{"formula": "Nb6CN2", "sg": "P-31m", "xc": "HSE06", "ΔH_f [eV/atom]": -0.93}
{"formula": "NbNi", "sg": "Cmcm", "case": "(001) surface, no spin", "xc": "r²SCAN", "electron work function [eV]": 4.47}